[r2SCAN+rVV10 shifted to the HSE06 gap] SrReCl6 [R-3]: no(589 nm) = 1.98, nc(589 nm) = 1.99
[r2SCAN+U+rVV10 shifted to the HSE06 gap] CsKFe₂I₈ [C2/m]: principal refractive index at 589 nm (axis inclined 23° to c) = 2.24, index of refraction along b at a wavelength of 589 nm = 2.26, index of refraction at 589 nm along a principal axis tilted 13° from a = 2.31
[r2SCAN+U shifted to the HSE06 gap] MnTaNbO₆ [P4₂nm]: no(589 nm) = 2.44, nc(589 nm) = 2.42
[r2SCAN+rVV10 shifted to the HSE06 gap] NH4(H2O2)F [Pnma]: na(589 nm) = 1.41, index of refraction along b at a wavelength of 589 nm = 1.45, nc(589 nm) = 1.51
[r2SCAN+rVV10 shifted to the HSE06 gap] Na₃AcBi₂Se₆ [C2/m]: refractive index along c* at a wavelength of 589 nm = 3.03, index of refraction along b at a wavelength of 589 nm = 3.26, na(589 nm) = 3.27
[r2SCAN+rVV10 shifted to the HSE06 gap] Rb₃PmSm₂S₆ [C2/m]: refractive index along c* at a wavelength of 589 nm = 2.18, na(589 nm) = 2.31, index of refraction along b at a wavelength of 589 nm = 2.31
[r2SCAN+rVV10 shifted to the HSE06 gap] C11H11Br2NO5 [P-1]: index of refraction at 589 nm along a principal axis tilted 44° from a = 1.72, index of refraction at 589 nm along a principal axis tilted 51° from a = 1.79, principal refractive index at 589 nm (axis inclined 6° to c) = 1.84
[r2SCAN shifted to the HSE06 gap] Fr2PuO4 [I4/mmm]: no(589 nm) = 2.13, nc(589 nm) = 2.07
[r2SCAN+U+rVV10 shifted to the HSE06 gap] FePoBr6 [P-1]: index of refraction at 589 nm along a principal axis tilted 4° from a = 2.40, principal refractive index at 589 nm approximately along b* = 2.41, 589 nm index of refraction with vibration direction nearly normal to (001) = 2.58
[r2SCAN shifted to the HSE06 gap] PbInF₄ [P1̄]: RI at 589 nm (vibration direction 40° from b) = 1.83, RI at 589 nm (vibration direction 55° from b) = 1.84, index of refraction at 589 nm along a principal axis tilted 29° from a = 1.86
[r2SCAN shifted to the HSE06 gap] NbV2Se4 [C2/m]: RI at 589 nm (vibration direction 57° from b) = 3.07, principal refractive index at 589 nm (axis inclined 45° to c) = 3.26, index of refraction at 589 nm along a principal axis tilted 31° from a = 3.76
[r2SCAN+rVV10 shifted to the HSE06 gap] Rb2PdIBr3 [Amm2]: na(589 nm) = 1.70, index of refraction along b at a wavelength of 589 nm = 2.04, nc(589 nm) = 2.10